| Compound | Symmetry | Functional | Result |
|---|---|---|---|
| CuScZrS4 | Imma | r2SCAN | cell volume V 566.4 Å³; number of atoms in the cell 28 |
| NiOsP | Pnma, orthorhombic | r2SCAN | cell volume V 142.8 Å³; number of atoms in the cell 12 |
| diamond-cubic germanium | Fd-3m, cubic | AM05 | cell volume V 183.3 Å³; number of atoms in the cell 8 |
| Ge8S3Se4Te | P4/mmm | PBEsol | cell volume V 339.3 Å³; number of atoms in the cell 16; volume per atom 21.21 Å³ |
| CaAuLiGe2 | I-4m2, tetragonal | r2SCAN | cell volume V (10 atoms) 193.0 Å³ |
| Mg4Rh8Al3Si | Pm-3m | HSE06 | cell volume V 215.9 Å³; number of formula units Z 1 |
| MoRuNiAl | P4mm, tetragonal | MACE-MPA-0 (machine-learned potential) | cell volume V (Z = 1) 54.07 Å³; volume per atom 13.52 Å³ |
| ZnSnBi2 | R3m, rhombohedral | SevenNet-0 (machine-learned potential) | cell volume V (hexagonal axes) 431.8 Å³; number of formula units Z 3 |
| rhenium tetrafluoride | I4/mmm, tetragonal | r2SCAN | cell volume V 123.1 Å³; number of formula units Z 2 |
| AmSn3I8 | P3m1, trigonal | r2SCAN+rVV10 | cell volume V (12 atoms) 493.2 Å³ |
| scheelite-type strontium molybdate | I41/a, tetragonal | r2SCAN+U | cell volume V (Z = 4) 350.9 Å³; volume per atom 14.62 Å³ |
| BaZnF4 | Cmc21 | rev-vdW-DF2 | cell volume V (Z = 4) 360.0 Å³; volume per atom 15.00 Å³ |